First-principles data

ordered Mg0.5Zn0.5Te0.5S0.5 (R3m, no. 160), temperature: 300, mass of: S, mass: 79.0 by Boltzmann equation in r²SCAN+rVV10, with S's mass set to 79 => wave-like tunneling fraction of the lattice thermal conductivity at 300 K from the Boltzmann transport equation in r2SCAN with the mass of one element altered 0.40 %, four-phonon scattering fraction for heat-carrying modes at 300 K from the Boltzmann transport equation with r2SCAN and an altered atomic mass for one element 15.3 %, phonon mean free path at 50% cumulative lattice thermal conductivity at 300 K (BTE, r2SCAN, one element's mass changed) 98.1 nm, κL along a at 300 K (BTE, r2SCAN, one element's mass modified) 17.49 W/(m K), b-axis lattice thermal conductivity at 300 K (BTE, r2SCAN) with the atomic mass of one element changed 17.49 W/(m K), phonon thermal conductivity in the c direction at 300 K from the BTE with r2SCAN force constants and one element assigned a different mass 12.68 W/(m K)
Mg2Ge3O8 (C2/m, no. 12), temperature: 300, mass of: Mg, mass: 74.0 by Boltzmann equation in r²SCAN, with Mg's mass set to 74 => wave-like tunneling fraction of the lattice thermal conductivity at 300 K from the Boltzmann transport equation in r2SCAN with the mass of one element altered 2.69 %, four-phonon scattering fraction for heat-carrying modes at 300 K from the Boltzmann transport equation with r2SCAN and an altered atomic mass for one element 3.2 %, phonon mean free path at 50% cumulative lattice thermal conductivity at 300 K (BTE, r2SCAN, one element's mass changed) 88.7 nm, κL along a at 300 K (BTE, r2SCAN, one element's mass modified) 12.64 W/(m K), b-axis lattice thermal conductivity at 300 K (BTE, r2SCAN) with the atomic mass of one element changed 14.31 W/(m K), phonon thermal conductivity in the c direction at 300 K from the BTE with r2SCAN force constants and one element assigned a different mass 18.63 W/(m K)
ordered Sr0.5Ca0.5ZnO2 (P21/c, no. 14), temperature: 300, mass of: Ca, mass: 173.0 by Boltzmann equation in r²SCAN, with Ca's mass set to 173 => wave-like tunneling fraction of the lattice thermal conductivity at 300 K from the Boltzmann transport equation in r2SCAN with the mass of one element altered 23.79 %, four-phonon scattering fraction for heat-carrying modes at 300 K from the Boltzmann transport equation with r2SCAN and an altered atomic mass for one element 7.5 %, phonon mean free path at 50% cumulative lattice thermal conductivity at 300 K (BTE, r2SCAN, one element's mass changed) 17.2 nm, κL along a at 300 K (BTE, r2SCAN, one element's mass modified) 2.48 W/(m K), b-axis lattice thermal conductivity at 300 K (BTE, r2SCAN) with the atomic mass of one element changed 1.77 W/(m K), phonon thermal conductivity in the c direction at 300 K from the BTE with r2SCAN force constants and one element assigned a different mass 2.00 W/(m K)
LaBi2O4I (P4/mmm), temperature: 300, mass of: I, mass: 35.5 by Boltzmann equation in r²SCAN+rVV10, with I's mass set to 35.5 => wave-like tunneling fraction of the lattice thermal conductivity at 300 K from the Boltzmann transport equation in r2SCAN with the mass of one element altered 3.38 %, four-phonon scattering fraction for heat-carrying modes at 300 K from the Boltzmann transport equation with r2SCAN and an altered atomic mass for one element 8.0 %, phonon mean free path at 50% cumulative lattice thermal conductivity at 300 K (BTE, r2SCAN, one element's mass changed) 21.2 nm, κL along a at 300 K (BTE, r2SCAN, one element's mass modified) 8.75 W/(m K), b-axis lattice thermal conductivity at 300 K (BTE, r2SCAN) with the atomic mass of one element changed 8.75 W/(m K), phonon thermal conductivity in the c direction at 300 K from the BTE with r2SCAN force constants and one element assigned a different mass 1.46 W/(m K)
Pt2HfO6 (P-31m, no. 162), temperature: 300, mass of: Hf, mass: 48.0 by Boltzmann equation in r²SCAN, with Hf's mass set to 48 => wave-like tunneling fraction of the lattice thermal conductivity at 300 K from the Boltzmann transport equation in r2SCAN with the mass of one element altered 1.00 %, four-phonon scattering fraction for heat-carrying modes at 300 K from the Boltzmann transport equation with r2SCAN and an altered atomic mass for one element 2.0 %, phonon mean free path at 50% cumulative lattice thermal conductivity at 300 K (BTE, r2SCAN, one element's mass changed) 92.3 nm, κL along a at 300 K (BTE, r2SCAN, one element's mass modified) 42.85 W/(m K), b-axis lattice thermal conductivity at 300 K (BTE, r2SCAN) with the atomic mass of one element changed 42.85 W/(m K), phonon thermal conductivity in the c direction at 300 K from the BTE with r2SCAN force constants and one element assigned a different mass 25.56 W/(m K)
Na3Si3N5 (P-1), temperature: 300, mass of: Si, mass: 142.4 by Boltzmann equation in r²SCAN, with Si's mass set to 142.4 => wave-like tunneling fraction of the lattice thermal conductivity at 300 K from the Boltzmann transport equation in r2SCAN with the mass of one element altered 3.85 %, four-phonon scattering fraction for heat-carrying modes at 300 K from the Boltzmann transport equation with r2SCAN and an altered atomic mass for one element 7.3 %, phonon mean free path at 50% cumulative lattice thermal conductivity at 300 K (BTE, r2SCAN, one element's mass changed) 80.5 nm, κL along a at 300 K (BTE, r2SCAN, one element's mass modified) 9.82 W/(m K), b-axis lattice thermal conductivity at 300 K (BTE, r2SCAN) with the atomic mass of one element changed 6.71 W/(m K), phonon thermal conductivity in the c direction at 300 K from the BTE with r2SCAN force constants and one element assigned a different mass 9.22 W/(m K)